Formula & Symmetry & System & Method & Remark & Result & observed \\
\hline
CuAlCOCl4 & P-1, No. 2 & uniaxial [100] strain of -0.5% & HSE06+D3(BJ) & doubtful: the cell may not be fully relaxed & theoretical bandgap energy 5.55 eV & - \\
CoAl2 & P4/mmm, No. 123 & - & PBEsol+DMFT & - & largest long-lived d-shell local moment in the paramagnetic state 0.098 Bohr magnetons; largest equal-time local magnetic moment of any d shell 1.319 Bohr magnetons; quasiparticle mass renormalization 1.207 & - \\
Ta6AlSi & Pm-3, No. 200 & - & r2SCAN & - & volume per atom 17.0 Å^3/atom & - \\
TlAg2YBr6 & R3 & - & r2SCAN+rVV10 & - & energy spacing of the two uppermost valence bands 0.00 eV & - \\
Ca2Pd2Ag3 & C2/m, No. 12 & - & r2SCAN & - & Pd–Pd nearest-neighbor distance 2.65 Å; distance between the nearest palladium and silver atoms 2.72 Å; Ag–Ag nearest-neighbor distance 2.77 Å; distance between the nearest calcium and palladium atoms 2.85 Å & - \\
zinc-blende CdTe & F-43m, No. 216 & tellurium–cadmium divacancy (v_Te–v_Cd) & HSE06 & - & metastable (2+/+) defect level above the top of the valence band 0.22 eV; metastable (2+/+) defect level below the bottom of the conduction band 1.30 eV & - \\
BaIBr & Pnma, No. 62 & - & r2SCAN+rVV10 & - & convex hull distance ΔE_hull 0.0 meV per atom; cohesive energy E_c 4.09 eV/atom; density ρ 5.16 g cm⁻³; energy of formation including the spin-orbit interaction -2.361 eV/atom & BaIBr (Pnma): density 5.2 g/cm³ (single crystal, Eu-doped) \\
Ba2LaAg5Se6 & C2/m, No. 12 & n-type conduction & HSE06 + spin-orbit coupling & - & thermoelectric power (TEP) at 300 K with doping of 1e+18 per cubic centimetre -488 uV/K; thermoelectric power (TEP) at 300 K with doping of 1e+19 per cubic centimetre -292 uV/K; thermoelectric power (TEP) at 300 K with doping of 1e+20 per cubic centimetre -108 uV/K; thermoelectric power (TEP) at 300 K with doping of 1e+21 per cubic centimetre -19 uV/K & - \\
W5Ir6Pt & Immm, No. 71 & - & r2SCAN & - & average partial charge on tungsten by Bader partitioning 0.99 e; average partial charge on iridium by Bader partitioning -0.74 e; average partial charge on platinum by Bader partitioning -0.54 e & - \\
CaGa2SnO6 & R-3, No. 148 & - & r2SCAN & - & number of electrons in occupied 4s states per Ga atom 0.6; VBM-referenced center of mass of the occupied Ga 4s partial DOS -4.93 eV; number of electrons in occupied 4p states per Ga atom 0.7; VBM-referenced center of mass of the occupied Ga 4p partial DOS -2.82 eV; number of electrons in occupied 5s states per Sn atom 0.6; VBM-referenced center of mass of the occupied Sn 5s partial DOS -5.59 eV & - \\
Ba3Sc2O7 & I4/mmm, No. 139 & - & optB86b-vdW & - & volume per atom 15.6 Å^3/atom & - \\
CsPbHgBr5 & C2/c, No. 15 & - & r2SCAN+rVV10 & - & average partial charge on cesium by Bader partitioning 0.86 e; average partial charge on lead by Bader partitioning 1.21 e; average partial charge on mercury by Bader partitioning 0.72 e; average partial charge on bromine by Bader partitioning -0.56 e & - \\